First-principles data

compound, symmetry, theory, modulus of rigidity [GPa], modulus of elasticity [GPa], transverse contraction ratio, crystal density [g/cm^3], bulk modulus (K) [GPa], AU
tetragonal In2AgCa6, P4_2/mnm, DFT-r2SCAN, 20.7, 50.4, 0.22, 3.39, 29.9, 0.16